First-principles data

- SrCa$_{2}$Ni$_{3}$Ir$_{3}$ (P2): r2SCAN meta-GGA cell volume V 605.9 Å³, number of formula units Z 4
- MgZnF$_{4}$ (Cmmm): SevenNet-l3i5 (machine-learned potential) cell volume V (12 atoms) 141.2 Å³, volume per atom 11.77 Å³
- LiPF$_{6}$ (R$\bar{3}$): r2SCAN meta-GGA cell volume V (hexagonal axes) 256.6 Å³, number of atoms in the cell 24, volume per atom 10.69 Å³
- RbCuF$_{5}$ (P4/mmm): r2SCAN meta-GGA cell volume V 114.9 Å³, number of formula units Z 1
- cubic GeTe (Fm-3m): DFT-LDA cell volume V 201.8 Å³, number of atoms in the cell 8
- Rb2NaLaCl6 (P21/c): r²SCAN+rVV10 cell volume V (20 atoms) 613.2 Å³, volume per atom 30.66 Å³
- α-CuSCN: r²SCAN-L cell volume V (32 atoms) 521.0 Å³, volume per atom 16.28 Å³
- BaAg$_{2}$O$_{2}$ (P$\bar{3}$m1): r2SCAN meta-GGA cell volume V (5 atoms) 86.30 Å³
- Li$_{2}$PtAl (F$\bar{4}$3m): BLYP cell volume V 230.0 Å³, number of atoms in the cell 16
- ScCo$_{2}$P$_{2}$ (I4/mmm): r2SCAN meta-GGA cell volume V 126.7 Å³, number of formula units Z 2, volume per atom 12.67 Å³
- HfWO$_{5}$ (P1): DFT (PBEsol) (remark: doubtful: it relaxed to a cell whose proportions differ from the given one's by over 8%) cell volume V (7 atoms) 95.96 Å³
- Hf$_{2}$ZrIn$_{9}$ (Fmmm): SG4 cell volume V 1038 Å³, number of formula units Z 4
- NiP$_{4}$ (P2$_{1}$/c): r2SCAN meta-GGA cell volume V 150.8 Å³, number of formula units Z 2, volume per atom 15.08 Å³
- Na4Au2PSb (Amm2): DFT (PBEsol) cell volume V 371.0 Å³, number of atoms in the cell 16, volume per atom 23.19 Å³
- Ba$_{2}$Au$_{5}$Sb$_{3}$ (P$\bar{4}$m2): PET-OMat-S (machine-learned potential) cell volume V (10 atoms) 282.1 Å³
- Y2ScN3 (C2/c): HSE06 hybrid DFT cell volume V (Z = 8) 646.6 Å³
- TaSTe (F-43m): DFT (PBE) cell volume V (48 atoms) 1199 Å³
- Gd$_{2}$NiZn$_{3}$ (Pmm2): MACE-MPA-0 (machine-learned potential) cell volume V 121.8 Å³, number of formula units Z 1
- MgHg2ZnTe4 (P-4m2): HSE06 hybrid DFT cell volume V 266.1 Å³, number of formula units Z 1, volume per atom 33.27 Å³
- AgNiCrF6 (C2/c, No. 15): PBE+U cell volume V 555.1 Å³, number of formula units Z 4, volume per atom 15.42 Å³
- BaRh$_{2}$AsP (I4mm): r2SCAN meta-GGA cell volume V 206.0 Å³, number of atoms in the cell 10
- PbGeSeO$_{6}$ (P312): DFT (PBEsol) cell volume V (Z = 1) 115.5 Å³
- Ga$_{3}$AlP$_{3}$As (Pmm2): DFT (PBEsol) cell volume V (16 atoms) 332.5 Å³
- chalcopyrite MgSnP$_{2}$: PET-OMAD-S (machine-learned potential) cell volume V 397.1 Å³, number of formula units Z 4, volume per atom 24.82 Å³